Po2Se (P6_3mc, No. 186) by r2SCAN+rVV10 -> nearest-neighbour bond length d(Po–Se) 2.94 Å, nearest-neighbour Po–Po distance 3.15 Å
bismuth tantalate (BiTaO4) (Pbcn, No. 60) by DFT (r2SCAN) -> crystal density 8.83 g/cm³, decomposition energy (negative if stable) 31 meV atom⁻¹, cohesive energy 6.00 eV atom⁻¹ [observed: BiTaO4 (phase not stated): density = 9.149 g/cm³ (from XRD lattice parameters)]
Sc4FeGa (P-1, No. 2) by DFT (r2SCAN) -> electronic DOS at the Fermi energy 0.55 per eV per atom
Cu7Ag (Cmmm, No. 65) by DFT (r2SCAN) -> Cu 3d PDOS at E_F (states/eV/Cu atom) 0.094, Ag 4d PDOS at E_F (states/eV/Ag atom) 0.049
Sn(SeO3)2 (Pa-3) by hybrid DFT (HSE06) -> theoretical electronic band gap 4.69 eV
Y7SbP5 (Cmcm, No. 63) by r2SCAN+rVV10 -> atomic volume 24.4 Å³/atom
Sc6P5 (C2/m) by DFT (r2SCAN) -> nearest-neighbour bond length d(Sc–P) 2.57 Å
Ca3Cu2Ga9 (Immm, No. 71) by DFT (r2SCAN) (remark: metallic, and in good metals electrons carry most of the heat) -> longitudinal sound velocity 4.76 km s⁻¹, S-wave velocity V_S 2.83 km s⁻¹, average acoustic velocity 3.13 km s⁻¹, Debye temperature 355 K, minimum lattice thermal conductivity 0.84 W/m·K